Calculated properties

DD-RSH-CAM with spin-orbit coupling predicts that Ag2MgSiTe4 [I-4] has a calculated energy band gap of 1.90 eV.
HSE06 gives TlBeScS3 [Cmcm] a calculated energy band gap of 2.66 eV.
r2SCAN+U predicts that 9R-BaMnO3 has a calculated energy band gap of 2.37 eV.
HSE06 gives Mg4Au5Bi [P4/mmm] a calculated energy band gap of 0.00 eV.
HSE06 predicts that Na3OsCl8 [C222] has a calculated energy band gap of 0.74 eV.
HSE06 gives K2HfH6 [P-62m] (+0.5% biaxial strain in the (0001) plane) a calculated energy band gap of 4.91 eV.
optB86b-vdW gives Pd4Ag2ZnHg [P4/mmm] a calculated energy band gap of 0.00 eV.
HSE06 gives BaMg2As2 [Pnma] a calculated energy band gap of 1.70 eV.
r2SCAN50 predicts that AlB4N5 [I-4m2] (at 2.5 GPa) has a calculated energy band gap of 7.64 eV.
HSE06 predicts that ZrTeS [Pm] has a calculated energy band gap of 0.00 eV.
r2SCAN gives MgTi2Co2 [P4/mbm] a calculated energy band gap of 0.00 eV.
HSE06 gives IrNi3Si2 [P-6m2] a calculated energy band gap of 0.00 eV.
PBEsol0 gives Cu2HgGeS4 [Fmm2] a calculated energy band gap of 1.77 eV. Experiment gives Cu2HgGeS4 (high-temperature orthorhombic, Pmn21) a band gap of 1.6 eV.
PBEsol predicts that NaLiBa2Nb4O12 [I4/mmm] has a calculated energy band gap of 0.00 eV.
HISS predicts that a film, in (100) orientation, of BaCdBiF (about 9 Å thick (on the ordered crystal's own axes), with Sb for the outermost Bi) has a calculated energy band gap of 1.26 eV.
rev-vdW-DF2 predicts that Cu3Ta13 [Amm2] has a calculated energy band gap of 0.00 eV.
r2SCAN0 gives chalcopyrite CdGeAs2 [I-42d] (on the r2SCAN+rVV10 structure) a calculated energy band gap of 1.30 eV. In the lab, it shows a band gap of 0.53 eV (chalcopyrite, 298 K).
HSE06 with spin-orbit coupling gives antifluorite Na2Te (on the r2SCAN+rVV10 structure) a calculated energy band gap of 2.67 eV.
HSE06 gives baddeleyite-type TaNO (+1% biaxial strain in the (001) plane) a calculated energy band gap of 3.07 eV. In the lab, unstrained TaNO (P21/c) shows a band gap of 2.4 eV.
G₀W₀@r2SCAN predicts that Ag7PbP3S12 [P2_1/c] (on the r2SCAN structure) has a calculated energy band gap of 2.81 eV. In the lab, Ag7PbP3S12 (monoclinic) shows a band gap of 2.09 eV.
HSE06 predicts that Ni(H3PO4)2(H2PO4)2 [P-1] has a calculated energy band gap of 6.10 eV.
r2SCAN gives LiLaO2 [P21/c] a calculated energy band gap of 4.25 eV.
r2SCAN gives Lu3PSe2 [P-3m1] a calculated energy band gap of 0.00 eV.
r2SCAN+U gives Sr3Ca5Mn7TiO24 [Cm] a calculated energy band gap of 1.00 eV.